Computed values

formula; symmetry; system; functional; remark; result
Pt4PdNi3Ge8; Cm; copper atom occupying a nickel lattice site (Cu_Ni) (site 3 of 3), 1 out of 6; r²SCAN; -; density of states within about 0.4 eV of the Fermi level 0.295 states/eV per atom
NiCuIn4; I4/mcm; -; r²SCAN; -; "mean Bader basin volume (Ni) 14.7 Å³; mean Bader basin volume (Cu) 15.1 Å³; mean Bader basin volume (In) 21.5 Å³"
Nd2Ti2O5S2; I4/mmm; holes; HSE06; -; "Seebeck coefficient at 600 K (doping 1e+18 per cm³) 629 μV/K; Seebeck coefficient at 600 K (doping 1e+19 per cm³) 431 μV/K; Seebeck coefficient at 600 K (doping 1e+20 per cm³) 235 μV/K; Seebeck coefficient at 600 K (doping 1e+21 per cm³) 94 μV/K"
Na3Co2SbO6; C2/m; Mössbauer signal from 121Sb nuclei; r²SCAN; -; "isomer shift against InSb (Sb) 7.11 mm/s; quadrupole coupling (Sb) -1.15 mm/s; field gradient Vzz (Sb) 2.63 ×10²¹ V/m²; field gradient's asymmetry (Sb) 0.37"
TlYZnSe3; Cmcm; -; r²SCAN+rVV10; -; "field gradient Vzz (Tl) 2.71 ×10²¹ V/m²; field gradient's asymmetry (Tl) 0.67; field gradient Vzz (Y) 3.13 ×10²¹ V/m²; field gradient's asymmetry (Y) 0.09; field gradient Vzz (Zn) -3.47 ×10²¹ V/m²; field gradient's asymmetry (Zn) 0.27"
MgIn14Sn; Amm2; -; r²SCAN; -; calculated band gap with spin-orbit coupling 0.00 eV
crystalline Ti3Pt on amorphous HfSiO4; -; -; r²SCAN with HSE06 band edges; "a learned potential made the glass; doubtful"; hole barrier 4.663 eV
FeBAs2O6; C2/c; T/K = 300; r²SCAN+U+rVV10; -; "lattice thermal conductivity within one 100 nm grain (a) 1.4 W/(m K); lattice thermal conductivity within one 100 nm grain (b) 2.0 W/(m K); lattice thermal conductivity within one 100 nm grain (c) 5.0 W/(m K)"